Simulation summary

## LiNbO3-type FeScO₃ (space group #161)
r2SCAN+U results
lattice mismatch strain on Co(0001) (best symmetry-preserving match): 5.0 %